DFT results

We ran r²SCAN+U on Ba2Ni2ClF7 (100) (space group P2_1/m) (terminated by 2 F over 2 F and Ba) and found that its magnetization integrated within the sphere around each topmost Ni atom is 1.71 Bohr magnetons. We ran r²SCAN on YCr4C4 (001) (space group I4/m) (terminated by YCr4C4 over YCr4C4) and found that its magnetization integrated within the sphere around each topmost Cr atom is 2.24 Bohr magnetons. We ran r²SCAN on the (11-1) surface of GdO2 (space group C2/m) (ending in O over O and Gd) and found that its magnetization integrated within the sphere around each topmost Gd atom is 6.85 Bohr magnetons. When CoNi2 (013) (space group Immm) (terminated by CoNi2 over CoNi2) is calculated with r²SCAN, the magnetization integrated within the sphere around each topmost Ni atom is 0.81 Bohr magnetons and the magnetization integrated within the sphere around each topmost Co atom is 2.04 Bohr magnetons. When the (101) surface of CuRu2O6 (space group P42/mnm) (ending in O over RuO) is calculated with r²SCAN, the magnetization integrated within the sphere around each topmost Ru atom is 0.53 Bohr magnetons and the magnetization integrated within the sphere around each topmost Cu atom is 0.29 Bohr magnetons. We ran r²SCAN+U on MnSn2NbO8 (100) (space group Cmmm) (terminated by 2 O over MnSn2NbO4) and found that its magnetization integrated within the sphere around each topmost Mn atom is 3.38 Bohr magnetons. We ran r²SCAN on Zr3Co (021) (space group Cmcm) (terminated by Zr over ZrCo) and found that its magnetization integrated within the sphere around each topmost Co atom is 0.04 Bohr magnetons.